compound  symmetry  theory  result
Sc₄Ru₂PdZn  R-3m  DFT-r2SCAN  resistivity times mean free path along worst axis 13.0 ×10⁻¹⁶ Ω m²
LaMgSnBi  Pmmm  r²SCAN+rVV10  resistivity times mean free path along worst axis 14.4 ×10⁻¹⁶ Ω m²
HfNiZn  P-62m  DFT-r2SCAN  resistivity times mean free path along worst axis 18.4 ×10⁻¹⁶ Ω m²
ZrNiIn₅  P4/mmm  DFT-r2SCAN  resistivity times mean free path along worst axis 20.8 ×10⁻¹⁶ Ω m²
Fe9Rh3B4  Pm  DFT-r2SCAN  resistivity times mean free path along worst axis 24.5 ×10⁻¹⁶ Ω m²; spin polarisation of current 51 %
CoRhAl₂  P4/mmm  DFT-r2SCAN  resistivity times mean free path along worst axis 24.5 ×10⁻¹⁶ Ω m²
La3PtGe3  C2/m  DFT-r2SCAN  resistivity times mean free path along worst axis 87.8 ×10⁻¹⁶ Ω m²; spin polarisation of current -1 %
Y2Ir5GaB2  P4/mbm  DFT-r2SCAN  resistivity times mean free path along worst axis 59.9 ×10⁻¹⁶ Ω m²
YFe3Al9  C2/m  DFT-r2SCAN  resistivity times mean free path along worst axis 28.9 ×10⁻¹⁶ Ω m²; spin polarisation of current 40 %
Mg3Pd2Ga2  R-3m  DFT-r2SCAN  resistivity times mean free path along worst axis 59.4 ×10⁻¹⁶ Ω m²
La₂Cu₃AuGe₄  P-4m2  DFT-r2SCAN  resistivity times mean free path along worst axis 26.8 ×10⁻¹⁶ Ω m²
Ba₃Au₅  Cmcm  DFT-r2SCAN  resistivity times mean free path along worst axis 43.0 ×10⁻¹⁶ Ω m²
Ag₄Zn₃Al₂  P-1  DFT-r2SCAN  resistivity times mean free path along worst axis 14.3 ×10⁻¹⁶ Ω m²
CoNiIr  Imm2  DFT-r2SCAN  resistivity times mean free path along worst axis 11.6 ×10⁻¹⁶ Ω m²; spin polarisation of current 22 %
LaNiAs  P-6m2  DFT-r2SCAN  resistivity times mean free path along worst axis 138 ×10⁻¹⁶ Ω m²
MgRh₃In₂  P-3m1  DFT-r2SCAN  resistivity times mean free path along worst axis 31.6 ×10⁻¹⁶ Ω m²
PtCu3  I4/mmm  DFT-r2SCAN  resistivity times mean free path along worst axis 13.8 ×10⁻¹⁶ Ω m²
YSc₅Rh₆  Cmmm  DFT-r2SCAN  resistivity times mean free path along worst axis 17.9 ×10⁻¹⁶ Ω m²
Ni9GaSb2  P4/mmm  DFT-r2SCAN  resistivity times mean free path along worst axis 37.8 ×10⁻¹⁶ Ω m²
La₂Ir₅Ga₄  Fmmm  DFT-r2SCAN  resistivity times mean free path along worst axis 40.4 ×10⁻¹⁶ Ω m²
Mn₂FeRh₃  P4/mmm  DFT-r2SCAN  resistivity times mean free path along worst axis 14.7 ×10⁻¹⁶ Ω m²; spin polarisation of current 48 %
ZrAgZn14  Amm2  DFT-r2SCAN  resistivity times mean free path along worst axis 19.6 ×10⁻¹⁶ Ω m²
Y₄Ni₂Pd  I-42d  DFT-r2SCAN  resistivity times mean free path along worst axis 39.8 ×10⁻¹⁶ Ω m²
TaNb₂Sn  P4₂/mmc  DFT-r2SCAN  resistivity times mean free path along worst axis 12.9 ×10⁻¹⁶ Ω m²